First-principles data

With r2SCAN+rVV10, we obtain for zinc hexafluorostannate [R-3, rhombohedral] a magnetic moment of 0.00 μB/formula unit.

Calculations on copper peroxide [Fd-3m, cubic] with PBE+U (remark: another spin order may be lower) yield a magnetic moment of 1.00 μB/formula unit.

Calculations on CaSrAs [I4/mmm, tetragonal] with r2SCANh yield a magnetic moment of 0.00 μB/formula unit.

Calculations on Ag2CoF6 [Pc] with DFT (r2SCAN) yield a magnetic moment of 0.00 μB/formula unit.

With DFT (r2SCAN), we obtain for TiGaLiS4 [I-4, tetragonal] a magnetic moment of 0.00 μB/formula unit.

With r2SCAN+rVV10, we obtain for Pb4Sn11MoTe16 [I4/mmm] (remark: the magnetic order is undecided) a magnetic moment of 3.95 μB/formula unit.

Calculations on OsCr7Pb8O32 [P1, triclinic] with DFT (r2SCAN) (remark: the magnetic order is undecided) yield a magnetic moment of 2.00 μB/formula unit.

With r2SCAN+rVV10, we obtain for MgGeAsP [I212121] a magnetic moment of 0.00 μB/formula unit.

With DFT (r2SCAN), we obtain for Rh2GdGeSi [P4/nmm, tetragonal] a magnetic moment of 0.00 μB/formula unit.

Calculations on Rb2V2Zn5Sb2 [Cmcm] with DFT-PBE yield a magnetic moment of 0.00 μB/formula unit.

With DFT (r2SCAN), we obtain for CoMn2Ge2 [I4/mmm, tetragonal] a magnetic moment of 0.00 μB/formula unit.

With DFT-PBEsol, we obtain for Sn4Ag3Co5Zr4 [P-43m, cubic] (remark: doubtful; another spin order may be lower) a magnetic moment of 2.78 μB/formula unit.

Calculations on MnLi2F4 [P4322, tetragonal] with PBE+U yield a magnetic moment of 0.00 μB/formula unit.

Calculations on cubic Heusler Mn3Ge [Fm-3m, cubic] with hybrid DFT (HSE06) (remark: another spin order may be lower) yield a magnetic moment of 7.09 μB/formula unit.

Calculations on CoPaAs2 [P4/nmm, tetragonal] with DFT (r2SCAN) (remark: the magnetic order is undecided) yield a magnetic moment of 0.79 μB/formula unit.

Calculations on nickel metavanadate [Amm2, orthorhombic] with HSEsol (remark: other calculations of this phase find no net moment) yield a magnetic moment of 2.00 μB/formula unit.

With DFT (r2SCAN), we obtain for Ti3CaBa2O9 [Pmm2, orthorhombic] a magnetic moment of 0.00 μB/formula unit.

With DFT-PBEsol, we obtain for Ni4PtFe3 [Pmmm, orthorhombic] (remark: another spin order may be lower) a magnetic moment of 10.92 μB/formula unit.

With r2SCAN+rVV10, we obtain for Hg2CuAsSe4 [Cm, monoclinic] a magnetic moment of 0.00 μB/formula unit.

Calculations on SnBrF [P4/nmm, tetragonal] with HSE06+D3 yield a magnetic moment of 0.00 μB/formula unit.

With DFT (r2SCAN), we obtain for AgCaO2 [C2/m, monoclinic] a magnetic moment of 0.00 μB/formula unit.

With DFT (r2SCAN), we obtain for Fe9Si [I41/a, tetragonal] a magnetic moment of 22.81 μB/formula unit.

Calculations on MnSiAl2 [I4/mmm, tetragonal] with hybrid DFT (HSE06) (remark: another spin order may be lower) yield a magnetic moment of 3.53 μB/formula unit.

Calculations on EuKPS4 [P21/m, monoclinic] with r2SCAN+rVV10 yield a magnetic moment of 7.0 μB/formula unit.